{"compound": "MgCdHf2Ti2O10", "space_group": "Cm", "method": "r2SCAN", "avg. distance from Mg to its 6 NNs [angstrom]": 2.126, "avg. distance from Cd to its 6 NNs [angstrom]": 2.293}